DFT results

rock-salt CZr (100) (space group Fm-3m), sites: 1 by RPA, on RPBE's structures → adsorption energy of H in the RPA -0.47 eV